Calculated properties

Task: estimate the revPBE+D3 result for L12 ZrRh3 (space group Pm-3m).
Answer: volume of the conventional unit cell 59.08 Å³ and number of atoms in the cell 4

Task: estimate the DFT-PBEsol result for In2AlGaO6 (space group #8).
Answer: volume of the conventional unit cell 242.3 Å³, number of formula units Z 2 and volume per atom 12.11 Å³

Task: estimate the BEEF-vdW result for V3Mo2 (space group #166).
Answer: volume of the conventional unit cell (hexagonal axes) 215.4 Å³, number of formula units Z 3 and volume per atom 14.36 Å³

Task: estimate the DFT-PBEsol result for Sr2CaGa2As4 (space group C2/m).
Answer: volume of the conventional unit cell 443.2 Å³ and number of atoms in the cell 18